First-principles data

cubic InAs (space group F-43m); r2SCAN+rVV10; bulk modulus: 60 GPa [expt.: bulk modulus = 60 GPa (zincblende)]
CuNiLaSi2 (space group P4/nmm); r2SCAN; bulk modulus: 123 GPa
V2Co2BaO8 (space group I4_1/acd); r2SCAN+U; bulk modulus: 97 GPa
Ni2PdCo3 (space group P3m1); EAM (force field); bulk modulus: 174 GPa
Mn3O4F2 (space group P2_1/c); r2SCAN+U; bulk modulus: 152 GPa
V3O2F13 (space group P2_1/m); r2SCAN+U+rVV10; bulk modulus: 16 GPa
Sc6SeS5 (space group P-3m1); r2SCAN; bulk modulus: 102 GPa
Co3Mn (space group R-3m); r2SCAN; bulk modulus: 173 GPa
Pb2Hg2STe3 (space group C2/m); MACE-MPA-0 (machine-learned potential); bulk modulus: 17 GPa
AlCoVTi (space group F-43m); r2SCAN; bulk modulus: 154 GPa
Rh7Pt (space group Fm-3m); r2SCAN; bulk modulus: 282 GPa
GaNiFe2 (space group F-43m); PET-OMat-S (machine-learned potential); bulk modulus: 165 GPa